{"formula": "orthorhombic CaCuGa₄", "sg": "Cmcm, #63", "xc": "r2SCAN meta-GGA", "relative spread of the superconducting gap Δ_k across the Fermi surface in r2SCAN [%]": 42, "clean-limit coherence length (r2SCAN) [nm]": 487, "London penetration depth λ_L in the clean limit [nm]": 44, "twice the first moment of the Eliashberg function α²F(ω) in r2SCAN [meV²]": 114, "Allen-Dynes logarithmic average frequency ω_ln calculated with the r2SCAN functional [meV]": 11.6}